formula & symmetry & theory & result \\
\hline
YFeAl$_{2}$ & Cmcm, No. 63 & PET-OMat-S (machine-learned potential) & unit-cell volume (16 atoms) 285.4 Å³ \\
InZr2Se4 & P2/m & r2SCAN+rVV10 & unit-cell volume 195.0 Å³; number of formula units Z 1 \\
Ti2CoPd & P4/mmm & r²SCAN & unit-cell volume 58.28 Å³; number of formula units Z 1 \\
Ag2CuAl3 & P-3m1 & r²SCAN & unit-cell volume (6 atoms) 91.42 Å³; volume per atom 15.24 Å³ \\
Hf$_{3}$Co$_{2}$Ni$_{2}$Si$_{5}$ & Pmm2, No. 25 & r²SCAN & unit-cell volume 182.0 Å³; number of atoms in the cell 12 \\
FePtNi2 & P-3m1 & GGA-PBE & unit-cell volume 50.55 Å³; number of formula units Z 1 \\
MoSnS$_{4}$ & Pmmn, No. 59 & r2SCAN+rVV10 & unit-cell volume 248.0 Å³; number of formula units Z 2; volume per atom 20.67 Å³ \\
YCu$_{4}$AlGa & I-4m2, No. 119 & r²SCAN & unit-cell volume (Z = 2) 205.3 Å³ \\
SnGeBi$_{3}$SbTe$_{8}$ & Cm, No. 8 & PBE+D3(BJ) & unit-cell volume 898.6 Å³; number of atoms in the cell 28 \\
Ir$_{2}$Sn$_{3}$ & P6$_{3}$/mmc, No. 194 & r²SCAN & unit-cell volume (10 atoms) 206.4 Å³ \\
Co$_{3}$Cu$_{3}$Sn$_{2}$ & Amm2, No. 38 & PET-OMat-S (machine-learned potential) & unit-cell volume (16 atoms) 216.8 Å³ \\
CsKCa$_{2}$Sb$_{2}$ & P4mm, No. 99 & HSE & unit-cell volume (6 atoms) 250.9 Å³ \\
La$_{8}$IrAu$_{2}$C & P-1, No. 2 & r²SCAN & unit-cell volume 367.6 Å³; number of formula units Z 1 \\
Ga6EuNa & P4/mmm, No. 123 & GGA-PBE & unit-cell volume (8 atoms) 162.0 Å³ \\
Ag2BeI4 & I-42m, No. 121 & HSE & unit-cell volume (Z = 2) 508.6 Å³; volume per atom 36.33 Å³ \\
Ca$_{2}$FeI$_{6}$ & Fm-3m, No. 225 & PET-MAD-S 1.6 (machine-learned potential) & unit-cell volume (36 atoms) 1207 Å³ \\
TiS$_{3}$ & P2$_{1}$/m, No. 11 & rVV10 & unit-cell volume 152.5 Å³; number of formula units Z 2 \\
Y$_{4}$IrGa$_{12}$ & Im-3m, No. 229 & r²SCAN & unit-cell volume 627.3 Å³; number of atoms in the cell 34 \\
SnSi$_{2}$O$_{6}$ & C2, No. 5 & SevenNet-l3i5 (machine-learned potential) & unit-cell volume 265.9 Å³; number of atoms in the cell 18 \\
Ca$_{2}$MgIn$_{2}$As$_{2}$Te$_{2}$ & P6$_{3}$/mmc, No. 194 & r2SCAN+rVV10 & unit-cell volume 494.5 Å³; number of formula units Z 2; volume per atom 27.47 Å³ \\
GeSb$_{2}$Te$_{4}$ & I-4m2, No. 119 & PET-MAD-S 1.6 (machine-learned potential) & unit-cell volume (Z = 2) 445.2 Å³ \\
K$_{2}$Mn(SO$_{4}$)$_{2}$·2H$_{2}$O & P-1, No. 2 & BLYP & unit-cell volume (Z = 2) 494.8 Å³ \\
PtSb2S4 & P4/ncc & r2SCAN+rVV10 & unit-cell volume 684.0 Å³; number of atoms in the cell 28 \\
Ba$_{7}$Cd$_{2}$Zn$_{4}$Hf$_{4}$O$_{21}$ & I-4m2, No. 119 & r²SCAN & unit-cell volume (Z = 2) 1178 Å³ \\
Cs$_{2}$SnCl$_{3}$I$_{3}$ & R3m, No. 160 & SevenNet-l3i5+D3(BJ) (machine-learned potential) & unit-cell volume (hexagonal axes) 1037 Å³; number of atoms in the cell 27 \\
matlockite-type BaFBr & - & GGA-PBEsol & unit-cell volume (6 atoms) 148.1 Å³ \\
perovskite CeScO$_{3}$ & - & r2SCAN+U & unit-cell volume 263.0 Å³; number of atoms in the cell 20 \\
AgZn$_{5}$Ga$_{4}$ & R-3m, No. 166 & r²SCAN & unit-cell volume (hexagonal axes) 479.4 Å³; number of formula units Z 3; volume per atom 15.98 Å³ \\
SrAl$_{2}$ZrO$_{6}$ & P4/mmm, No. 123 & rigid-ion Morse (force field) & unit-cell volume 101.7 Å³; number of formula units Z 1; volume per atom 10.17 Å³ \\
NaLiSrGeS$_{4}$ & I-4, No. 82 & LDA & unit-cell volume (Z = 2) 334.3 Å³ \\
Mg$_{2}$AgGaTe$_{3}$Se & Cm, No. 8 & SevenNet-0 (machine-learned potential) & unit-cell volume (Z = 2) 498.8 Å³ \\
LaCuTeSe & P3m1, No. 156 & r2SCAN+rVV10 & unit-cell volume 111.7 Å³; number of atoms in the cell 4 \\